Calculated properties

Ag3Au (P6_3/mmc)
functional: HSE06
density of states within about 0.2 eV of the Fermi level: 0.261 states/eV per atom

BaH2I (Fmmm)
functional: r²SCAN+rVV10
energy of formation: -1.07 eV per atom

Ho/AlN (000-1)
functional: r2SCAN
interface energy: 0.90 J/m²

Ba2AuGa3 (Fmmm)
functional: r2SCAN
states at the Fermi level: 0.57 per eV per atom

Mg3Te2Se (Cc), interstitial Mg
functional: r²SCAN+rVV10 with HSE06 band edges
remark: further charges may be stable
zero phonon line (hole capture at charge +1): 2.52 eV
emission peak if radiative (hole capture at charge +1): 1.68 eV
emission width at 300 K (hole capture at charge +1): 0.50 eV

V3MnO8 (C2)
functional: r²SCAN+U
distance to the next valence band of its spin: 1.22 eV

Sn2FeGe (P-3m1)
functional: r2SCAN
volume: 25.8 Å³ per atom

NaAlAsH (P63mc), at 3 GPa
functional: r2SCAN
lowest optical phonon at the zone centre (negative if imaginary): 71.24 cm⁻¹
mean electronic relative permittivity: 5.851
long-wavelength refractive index (mean over directions): 2.419
birefringence (extraordinary less ordinary index): -0.421